Task: estimate the r²SCAN+rVV10 with HSE06 band edges result for an interstitial lithium atom (Li_i) in B1 SrSe (at the defect's most favorable μ limit).
Answer: midgap formation energy -0.30 eV

Task: estimate the r²SCAN+rVV10 result for Cd8Te7Se (F-43m, #216).
Answer: shear modulus of elasticity 14 GPa and tensile modulus 37 GPa

Q: What does r²SCAN+rVV10 give for a film of tetragonal Nb5Se4(110) on cation-ordered rock-salt Li3NbO4(110)?
A: The minimum interfacial distance is 2.22 Å and the interface dipole Δ is 0.599 eV.

Q: What does r²SCAN with HSE06 band edges give for an oxygen-on-phosphorus substitution (O_P) in BaPt2P3 (P2_1/c, #14) (4e site, x = 0.07, y = 0.12, z = 0.57, in the growth limit that most favours the defect) (remark: further charges may be stable)?
A: The formation energy at the VBM for charge state +1 is 2.13 eV.

Q: What does r²SCAN+rVV10 give for RuS (P4/nmm, #129)?
A: The volume per atom is 17.9 Å3/atom.

Task: estimate the r2SCAN result for Ba2TaN3 (Cmcm, #63).
Answer: hole effective mass along the a axis 2.0 m_0, hole effective mass along [001] 5.9 m_0 and b-axis hole effective mass 10 m_0

Q: What does r²SCAN + spin-orbit coupling give for LiCaLaS3 (Pnma)?
A: The magnitude of the valence-band spin splitting is 0.00 meV, the VB spin-splitting coefficient α is 0.00 eV Å, the spin splitting of the conduction band is 0.00 meV and the linear spin-splitting coefficient of the conduction band is 0.00 eV Å.

Q: What does r2SCAN give for ZrTi2Ni9 (R-3m, #166)?
A: The shortest Ni–Ni distance is 2.44 Å, the nearest-neighbour bond length d(Ti–Ni) is 2.53 Å and the nearest-neighbour bond length d(Zr–Ni) is 2.56 Å.

Task: estimate the r²SCAN+rVV10 result for Cs3CeTh2Se6 (C2/m, #12).
Answer: DOS(EF) (with SOC) 0.69 per eV per atom

Task: estimate the r2SCAN result for the Hf2SnO2 (105) surface (I4/mmm, #139).
Answer: WF 4.24 eV

Task: estimate the HSE06 result for the CaZn2GaSi (100) surface (I-4m2, #119) (film 4.0 angstroms in thickness).
Answer: calculated band gap 0.00 eV

Q: What does HSE06 give for ZnHfN2 (P3m1, #156)?
A: The volume per atom is 12.1 Å3/atom.

Task: estimate the r2SCAN result for Ti2AuC (R-3m, #166).
Answer: ħω_p (intraband, unscreened) 3.71 eV, smallest principal Drude plasma energy ħω_p 2.65 eV, lowest plasmon energy 12.75 eV, opaque-surface solar absorptance α_sol 44 %, luminous transmittance of a 10 nm thick film 32 % and spectral extent of optical hyperbolicity 0.00 eV

Q: What does r2SCAN give for U2Pt3Al (P63/mmc)?
A: The net spin moment is 0.00 μB per atom.

Q: What does r²SCAN + spin-orbit coupling give for CaIr2Ge2 (I4/mmm) (remark: The undoped crystal's own electrons and holes change the coefficient by 10 μV/K or more up to 10²¹ per cm³ at 300 K, up to 10²¹ at 600 K and up to 10²¹ at 900 K, and the second set's often at heavier doping and lower temperature too. Those values, of which some even have their sign reversed, hang on the overlap, and on giving electrons and holes the same relaxation time)?
A: The intrinsic electrical conductivity divided by the relaxation time at 300 K is 360 ×10¹⁸ per Ω m s, the intrinsic electrical conductivity divided by the relaxation time at 600 K is 360 ×10¹⁸ per Ω m s and the intrinsic electrical conductivity divided by the relaxation time at 900 K is 360 ×10¹⁸ per Ω m s.

Task: estimate the r2SCAN result for Sr2TaNbO6 (Fm-3m, #225).
Answer: interband ε2 at 0.5 eV 0.87, interband ε2 at 0.75 eV 0.24, interband ε2 at 1 eV 0.09, interband ε2 at 1.25 eV 0.04, interband ε2 at 1.5 eV 0.02 and interband ε2 at 2 eV 0.49

Task: estimate the r²SCAN+rVV10 result for HfBi2 (I4/mcm, #140).
Answer: intraband plasma frequency 2.52 eV, square root of the mean-square Fermi velocity 5.04 ×10⁵ m/s, figure of merit ρ0λ 42.5 ×10⁻¹⁶ Ω m², ωp,min 2.26 eV, ħω_p (max) 2.98 eV and resistivity scaling figure of merit ρλ for the best axis 32.5 ×10⁻¹⁶ Ω m²

Task: estimate the r²SCAN+rVV10 result for CsLaZn2Br8 (R-3).
Answer: unsigned quadrupole coupling constant (QCC) of La 7.27 MHz, highest La NQR frequency 1.56 MHz, electric field gradient Vzz at Zn -4.37 ×10²¹ V/m², (Vxx − Vyy)/Vzz at the Zn site 0.00, unsigned quadrupole coupling constant (QCC) of Zn 12.9 MHz and highest Zn NQR frequency 3.86 MHz

Q: What does r2SCAN give for NiGa2 (I4/mmm, #139)?
A: The Eliashberg coupling constant λ is 0.39, the share of the total EPC constant due to the three lowest-frequency phonon branches is 31 %, the superconducting Tc is 0.24 K, the Tc (anisotropic) is 0.36 K, the critical temperature Tc estimated with McMillan's equation is 0.27 K and the critical temperature Tc estimated with the Allen–Dynes equation is 0.28 K.

Q: What does r2SCAN give for Ca8Ag2Au (C2/m, #12)?
A: The second-order elastic constant C44 is 20.2 GPa, the second-order elastic constant C55 is 6.1 GPa, the second-order elastic constant C66 is 8.9 GPa, the second-order elastic constant C15 is -2.6 GPa, the second-order elastic constant C25 is -3.3 GPa and the second-order elastic constant C35 is 0.5 GPa.

Task: estimate the r²SCAN+rVV10 result for P21/m Nb2Se3(10-1) on Fm-3m PbS(110) (remark: this method failed a lab check: work of separation).
Answer: ideal work of separation 0.396 J m-2

Task: estimate the r2SCAN result for YNbN2O (Pmc2_1, #26).
Answer: directionally averaged hole effective mass (harmonic mean) 0.931 m_0, GH 70.41 GPa, Hill-averaged Young's modulus 186.7 GPa, Poisson's ratio from the Hill-averaged bulk and shear moduli 0.325, isotropic aggregate VP 6.878 km s⁻¹ and polycrystalline transverse sound velocity 3.499 km s⁻¹

Q: What does r²SCAN+U give for ZnCoP2O7 (P2_1/c, #14)?
A: The electric field gradient Vzz at Zn is 7.03 ×10²¹ V/m², the (Vxx − Vyy)/Vzz at the Zn site is 0.08, the unsigned quadrupole coupling constant (QCC) of Zn is 20.7 MHz, the highest Zn NQR frequency is 6.21 MHz, the electric field gradient Vzz at Co is 8.72 ×10²¹ V/m² and the (Vxx − Vyy)/Vzz at the Co site is 0.59.

Task: estimate the r2SCAN result for Cu2NiSn (Pmmn, #59).
Answer: reflectance dip wavelength 550 nm and dip reflectance 43 %